Simulation summary

## tetragonal Co8Si [I4/mmm, #139]
DFT-r2SCAN results
net moment: 1.54 μB/atom

## PbSnS2 [R-3m]
HSE06 with spin-orbit coupling results
band gap by HSE06 with spin-orbit coupling: 0.00 eV
inversion energy by HSE06 (negative if inverted): -0.01 eV

## monoclinic B2BaMgO5 [P2_1/c, #14]
DFT-r2SCAN results
electron mass (at 15° from the normal to the ab plane): 0.47 m_e
electron mass (at 15° from a): 0.49 m_e
electron mass (along b): 0.71 m_e

## NaPrTe2 [Fd-3m], Mg on Pr's site
r²SCAN+rVV10 with HSE06 band edges results
remark: further charges may be stable
unpaired electrons outside 4f shells (charge 0): 1
unpaired electrons outside 4f shells (charge -1): 0.00

## K2MgU2Te6 [C2/m]
DFT-HSE06 results
theoretical least direct gap: 1.42 eV

## monoclinic C9H6Cl2N2S [P2_1/c, #14]
r²SCAN+rVV10 results
nearest neighbours (H–N): 1.04 Å
nearest neighbours (C–H): 1.08 Å
nearest neighbours (C–N): 1.32 Å
nearest neighbours (C–C): 1.36 Å
nearest neighbours (C–Cl): 1.73 Å
nearest neighbours (C–S): 1.73 Å

## Pd3Au2Sn [P2/m]
DFT-HSE06 results
volume: 16.6 Å³/atom

## rhombohedral Cu4MoTi3 [R-3m, #166]
MACE-MPA-0 (machine-learned potential) results
remark: without LO-TO splitting
top optical phonon: 249 cm-1